First-principles data

## S5Ta [P2_1/m]
r2SCAN with spin–orbit coupling results
remark: The undoped crystal's own electrons and holes change the coefficient by 10 μV/K or more up to 10²¹ per cm³ at 300 K, up to 10²¹ at 600 K and up to 10²¹ at 900 K, and the second set's often at heavier doping and lower temperature too. Those values, of which some even have their sign reversed, hang on the overlap, and on giving electrons and holes the same relaxation time. r2SCAN can close a real gap. HSE06 gives these bands no gap
undoped Seebeck coefficient (300 K): -6 μV/K
undoped Seebeck coefficient (600 K): -11 μV/K
undoped Seebeck coefficient (900 K): -15 μV/K

## AsBaCaMgP [Cmc2_1]
r2SCAN with spin–orbit coupling results
remark: The undoped crystal's own electrons and holes change the coefficient by 10 μV/K or more up to 10¹⁸ per cm³ at 900 K, and the second set's often at heavier doping and lower temperature too. Those values hang on the gap, and on giving electrons and holes the same relaxation time. r2SCAN usually makes a gap too narrow. HSE06 gives these bands a gap of 1.29 eV
undoped Seebeck coefficient (a, 600 K): -736 μV/K
undoped Seebeck coefficient (a, 900 K): -529 μV/K
undoped Seebeck coefficient (b, 600 K): -388 μV/K
undoped Seebeck coefficient (b, 900 K): -286 μV/K
undoped Seebeck coefficient (c, 600 K): 526 μV/K
undoped Seebeck coefficient (c, 900 K): 351 μV/K

## AgGeP3Si [Cm]
HSE06 with spin–orbit coupling results
undoped Seebeck coefficient (300 K): -177 μV/K
undoped Seebeck coefficient (600 K): -106 μV/K
undoped Seebeck coefficient (900 K): -91 μV/K

## Rb2As3 [Fmmm]
r2SCAN with spin–orbit coupling results
remark: The undoped crystal's own electrons and holes change the coefficient by 10 μV/K or more up to 10¹⁸ per cm³ at 600 K and up to 10¹⁹ at 900 K, and the second set's often at heavier doping and lower temperature too. Those values hang on the gap, and on giving electrons and holes the same relaxation time. r2SCAN usually makes a gap too narrow. HSE06 gives these bands a gap of 0.93 eV
undoped Seebeck coefficient (600 K): 125 μV/K
undoped Seebeck coefficient (900 K): 117 μV/K

## Se4TeTi [Imma]
r2SCAN with spin–orbit coupling results
remark: The undoped crystal's own electrons and holes change the coefficient by 10 μV/K or more up to 10¹⁸ per cm³ at 300 K, up to 10¹⁹ at 600 K and up to 10²⁰ at 900 K, and the second set's often at heavier doping and lower temperature too. Those values hang on the gap, and on giving electrons and holes the same relaxation time. r2SCAN usually makes a gap too narrow. HSE06 gives these bands a gap of 0.45 eV
undoped Seebeck coefficient (c, 300 K): 330 μV/K
undoped Seebeck coefficient (c, 600 K): 213 μV/K
undoped Seebeck coefficient (c, 900 K): 190 μV/K

## As4GeHg2Si [I-4]
r2SCAN with spin–orbit coupling results
remark: The undoped crystal's own electrons and holes change the coefficient by 10 μV/K or more up to 10¹⁹ per cm³ at 300 K, up to 10¹⁹ at 600 K and up to 10²⁰ at 900 K, and the second set's often at heavier doping and lower temperature too. Those values, of which some even have their sign reversed, hang on the gap, and on giving electrons and holes the same relaxation time. r2SCAN usually makes a gap too narrow
undoped Seebeck coefficient (a, 300 K): -33 μV/K
undoped Seebeck coefficient (a, 600 K): -36 μV/K
undoped Seebeck coefficient (a, 900 K): -48 μV/K
undoped Seebeck coefficient (c, 300 K): -69 μV/K
undoped Seebeck coefficient (c, 600 K): -48 μV/K
undoped Seebeck coefficient (c, 900 K): -44 μV/K

## ErS2Tl [R-3m]
r2SCAN with spin–orbit coupling results
undoped Seebeck coefficient (900 K): 335 μV/K

## As2Se3 [R-3m]
HSE06 with spin–orbit coupling results
undoped Seebeck coefficient (a, 600 K): -288 μV/K
undoped Seebeck coefficient (a, 900 K): -193 μV/K
undoped Seebeck coefficient (c, 600 K): 355 μV/K
undoped Seebeck coefficient (c, 900 K): 198 μV/K

## AsLi3 [P6_3/mmc]
HSE06 with spin–orbit coupling results
undoped Seebeck coefficient (600 K): -461 μV/K
undoped Seebeck coefficient (900 K): -326 μV/K

## KSmTe2 [R-3m]
r2SCAN with spin–orbit coupling results
undoped Seebeck coefficient (600 K): 5 μV/K
undoped Seebeck coefficient (900 K): -87 μV/K

## BaMg5Si3 [Cmcm]
r2SCAN with spin–orbit coupling results
remark: The undoped crystal's own electrons and holes change the coefficient by 10 μV/K or more up to 10¹⁹ per cm³ at 300 K, up to 10²⁰ at 600 K and up to 10²⁰ at 900 K, and the second set's often at heavier doping and lower temperature too. Those values, of which some even have their sign reversed, hang on the overlap, and on giving electrons and holes the same relaxation time. r2SCAN can close a real gap. HSE06 gives these bands a gap of 0.07 eV
undoped Seebeck coefficient (300 K): 8 μV/K
undoped Seebeck coefficient (600 K): -2 μV/K
undoped Seebeck coefficient (900 K): -8 μV/K

## AgBiSSe [P6_3mc]
r2SCAN with spin–orbit coupling results
remark: The undoped crystal's own electrons and holes change the coefficient by 10 μV/K or more up to 10¹⁹ per cm³ at 600 K and up to 10²⁰ at 900 K, and the second set's often at heavier doping and lower temperature too. Those values, of which some even have their sign reversed, hang on the gap, and on giving electrons and holes the same relaxation time. r2SCAN usually makes a gap too narrow. HSE06 gives these bands a gap of 0.85 eV
undoped Seebeck coefficient (600 K): -336 μV/K
undoped Seebeck coefficient (900 K): -209 μV/K

## HoP5 [P21/m]
r2SCAN with spin–orbit coupling results
remark: The undoped crystal's own electrons and holes change the coefficient by 10 μV/K or more up to 10¹⁹ per cm³ at 600 K and up to 10²⁰ at 900 K, and the second set's often at heavier doping and lower temperature too. Those values, of which some even have their sign reversed, hang on the gap, and on giving electrons and holes the same relaxation time. r2SCAN usually makes a gap too narrow. In the DFT code and without spin-orbit coupling, HSE06 gives these bands a gap of 0.67 eV
undoped Seebeck coefficient (300 K): -130 μV/K
undoped Seebeck coefficient (600 K): -110 μV/K
undoped Seebeck coefficient (900 K): -110 μV/K

## AlBiNi2Zr2 [I-42d]
r2SCAN with spin–orbit coupling results
remark: The undoped crystal's own electrons and holes change the coefficient by 10 μV/K or more up to 10¹⁹ per cm³ at 600 K and up to 10²⁰ at 900 K, and the second set's often at heavier doping and lower temperature too. Those values, of which some even have their sign reversed, hang on the gap, and on giving electrons and holes the same relaxation time. HSE06 gives these bands a gap of 0.68 eV
undoped Seebeck coefficient (600 K): -390 μV/K
undoped Seebeck coefficient (900 K): -313 μV/K

## AsRhS [Pca2_1]
HSE06 with spin–orbit coupling results
undoped Seebeck coefficient (900 K): 320 μV/K

## alpha-INTi [Pmmn]
HSE06 with spin–orbit coupling results
undoped Seebeck coefficient (a, 300 K): 157 μV/K
undoped Seebeck coefficient (a, 600 K): 116 μV/K
undoped Seebeck coefficient (a, 900 K): 124 μV/K
undoped Seebeck coefficient (b, 300 K): -358 μV/K
undoped Seebeck coefficient (b, 600 K): -278 μV/K
undoped Seebeck coefficient (b, 900 K): -255 μV/K

## AsNaSr [P-62m]
r2SCAN with spin–orbit coupling results
undoped Seebeck coefficient (900 K): -605 μV/K

## CuAu-ordered AlAs2In
HSE06 with spin–orbit coupling results
undoped Seebeck coefficient (a, 900 K): -551 μV/K
undoped Seebeck coefficient (c, 900 K): -418 μV/K

## Sb2Se3 [C2/m]
HSE06 with spin–orbit coupling results
undoped Seebeck coefficient (best conducting, 600 K): -383 μV/K
undoped Seebeck coefficient (best conducting, 900 K): -383 μV/K
undoped Seebeck coefficient (second, 600 K): -373 μV/K
undoped Seebeck coefficient (second, 900 K): -238 μV/K
undoped Seebeck coefficient (third, 600 K): 56 μV/K
undoped Seebeck coefficient (third, 900 K): 69 μV/K

## Cd5HgO6 [C2/m]
r2SCAN with spin–orbit coupling results
remark: The undoped crystal's own electrons and holes change the coefficient by 10 μV/K or more up to 10²¹ per cm³ at 300 K, up to 10²¹ at 600 K and up to 10²¹ at 900 K, and the second set's often at heavier doping and lower temperature too. Those values hang on the overlap, and on giving electrons and holes the same relaxation time. r2SCAN can close a real gap
undoped Seebeck coefficient (300 K): 3 μV/K
undoped Seebeck coefficient (600 K): 2 μV/K
undoped Seebeck coefficient (900 K): -1 μV/K

## HgCd4Te5 [R3m]
HSE06 with spin–orbit coupling results
undoped Seebeck coefficient (600 K): -468 μV/K
undoped Seebeck coefficient (900 K): -326 μV/K

## S3Sc2 [C2/c]
r2SCAN with spin–orbit coupling results
undoped Seebeck coefficient (900 K): -322 μV/K

## alpha-Na2S2 [P-62m]
r2SCAN with spin–orbit coupling results
remark: The undoped crystal's own electrons and holes change the coefficient by 10 μV/K or more up to 10¹⁸ per cm³ at 900 K, and the second set's often at heavier doping and lower temperature too. Those values hang on the gap, and on giving electrons and holes the same relaxation time. r2SCAN usually makes a gap too narrow. HSE06 gives these bands a gap of 1.89 eV
undoped Seebeck coefficient (a, 600 K): 422 μV/K
undoped Seebeck coefficient (a, 900 K): 463 μV/K
undoped Seebeck coefficient (c, 600 K): -782 μV/K
undoped Seebeck coefficient (c, 900 K): -581 μV/K

## rock-salt ErSb [Fm-3m]
r2SCAN with spin–orbit coupling results
remark: The undoped crystal's own electrons and holes change the coefficient by 10 μV/K or more up to 10²¹ per cm³ at 300 K, up to 10²¹ at 600 K and up to 10²¹ at 900 K, and the second set's often at heavier doping and lower temperature too. Those values, of which some even have their sign reversed, hang on the overlap, and on giving electrons and holes the same relaxation time. r2SCAN can close a real gap. In the DFT code and without spin-orbit coupling, HSE06 gives these bands no gap
undoped Seebeck coefficient (300 K): -7 μV/K
undoped Seebeck coefficient (600 K): -13 μV/K
undoped Seebeck coefficient (900 K): -18 μV/K

## Al2Si2Sr3 [Immm]
r2SCAN with spin–orbit coupling results
remark: The undoped crystal's own electrons and holes change the coefficient by 10 μV/K or more up to 10²¹ per cm³ at 300 K, up to 10²¹ at 600 K and up to 10²¹ at 900 K, and the second set's often at heavier doping and lower temperature too. Those values, of which some even have their sign reversed, hang on the overlap, and on giving electrons and holes the same relaxation time. r2SCAN can close a real gap. HSE06 gives these bands no gap
undoped Seebeck coefficient (c, 300 K): -11 μV/K
undoped Seebeck coefficient (c, 600 K): -26 μV/K
undoped Seebeck coefficient (c, 900 K): -43 μV/K

## AsLaO2Ti [Cmcm]
r2SCAN with spin–orbit coupling results
remark: The undoped crystal's own electrons and holes change the coefficient by 10 μV/K or more up to 10¹⁹ per cm³ at 300 K, up to 10²⁰ at 600 K and up to 10²⁰ at 900 K, and the second set's often at heavier doping and lower temperature too. Those values, of which some even have their sign reversed, hang on the overlap, and on giving electrons and holes the same relaxation time. r2SCAN can close a real gap. HSE06 gives these bands a gap of 0.04 eV
undoped Seebeck coefficient (300 K): -31 μV/K
undoped Seebeck coefficient (600 K): -24 μV/K
undoped Seebeck coefficient (900 K): -17 μV/K